DFT results

crystal & functional & remark & high-frequency (clamped-ion) inverse interface capacitance [m²/F] & ΔEOT (frozen ions) [Å] \\
\hline
CaF$_{2}$(110) on top of Pt(110) & r²SCAN+rVV10 & an idealized interface; this method failed its lab check & 0.9 & 0.3 \\
YF$_{3}$(010) on top of TaC(100) & r²SCAN+rVV10 & an idealized interface; this method failed its lab check & 0.7 & 0.2 \\
TiO$_{2}$(101) [P4$_{2}$/mnm] on top of IrO$_{2}$(101) & r²SCAN+rVV10 & an idealized interface; this method failed its lab check & 0.7 & 0.2 \\
hexagonal BN(0001) on top of Mo(111) & r²SCAN+rVV10 & an idealized interface; this method failed its lab check & -0.4 & -0.1 \\
AlF$_{3}$(11$\bar{2}$0) on top of Ru(10$\bar{1}$0) & r²SCAN+rVV10 & an idealized interface; this method failed its lab check & -0.3 & -0.1 \\
Pmc21 ScAlN2(100) on Fm-3m Au(111) & r²SCAN+rVV10 & carriers leaked into the film; an idealized interface; this method failed its lab check & -0.7 & -0.3 \\
ferroelectric orthorhombic HfO$_{2}$(210) on top of TiAl(101) & r²SCAN+rVV10 & an idealized interface; this method failed its lab check & -0.6 & -0.2 \\